First-principles data

CsHgPd2F8 (P-1)
functional: r²SCAN
first-neighbor distance r(Pd–F): 1.91 angstrom
first-neighbor distance r(Hg–F): 2.26 angstrom
first-neighbor distance r(Cs–F): 2.92 angstrom